According to r²SCAN+rVV10 with HSE06 band edges, Ti$_{2}$InN(0001)/TeO$_{2}$(100) (remark: this method failed a lab check: a barrier's change between two metals on one substrate) has an electron Schottky barrier of 1.71 eV and a hole Schottky barrier of 2.41 eV.

At the r²SCAN+rVV10 with HSE06 band edges level, NiSb(10$\bar{1}$1)/ErNiSb(110) (remark: this method failed a lab check: a barrier's change between two metals on one substrate; 4f levels left out) shows an electron Schottky barrier of 0.263 eV and a hole Schottky barrier of 0.135 eV.

According to r²SCAN with HSE06 band edges, a La$_{2}$Sb/Si(111) stack (remark: this method failed its lab check) has an electron Schottky barrier of 0.25 eV and a hole Schottky barrier of 0.87 eV.

At the r²SCAN+rVV10 with HSE06 band edges level, Co(0001)/ZrO$_{2}$(101) (tetragonal zirconia structure) shows an electron Schottky barrier of 1.96 eV.

According to r²SCAN with HSE06 band edges, an YS/Si(111) stack (remark: this method failed its lab check) has an electron Schottky barrier of 0.35 eV and a hole Schottky barrier of 0.77 eV.

At the r²SCAN with HSE06 band edges level, a RhSi/3C-SiC(001) stack (remark: this method failed its lab check) shows an electron Schottky barrier of 0.41 eV and a hole Schottky barrier of 1.82 eV.

According to r²SCAN with HSE06 band edges, Au3In on diamond(110) (remark: this method failed its lab check) has an electron Schottky barrier of 3.82 eV and a hole Schottky barrier of 1.48 eV.

At the r²SCAN+rVV10 with HSE06 band edges level, TiAl$_{3}$(001)/Sr$_{2}$Ta$_{2}$O$_{7}$(010) (remark: this method failed a lab check: a barrier's change between two metals on one substrate) shows an electron Schottky barrier of -0.02 eV and a hole Schottky barrier of 4.37 eV.

At the r²SCAN+rVV10 with HSE06 band edges level, Rh(001)/CdF$_{2}$(111) (fluorite structure) shows an electron Schottky barrier of 0.77 eV.

At the r²SCAN+rVV10 with HSE06 band edges level, Pm-3m NbRh3(100) on Fm-3m CdF2(111), fit 3 (remark: this method failed a lab check: a barrier's change between two metals on one substrate) shows an electron Schottky barrier of 0.701 eV and a hole Schottky barrier of 4.52 eV.

At the r²SCAN with HSE06 band edges level, a V$_{2}$Ga$_{5}$/AlGaN$_{2}$(10$\bar{1}$0) stack (remark: this method failed its lab check) shows an electron Schottky barrier of 1.96 eV and a hole Schottky barrier of 2.23 eV.

According to r²SCAN+rVV10 with HSE06 band edges, monolayer GeSe on W(100) (remark: the sheet didn't stay whole; this method failed a lab check: a barrier's change between two contacts, against spectra) has an electron Schottky barrier of 0.933 eV and a hole Schottky barrier of 0.937 eV.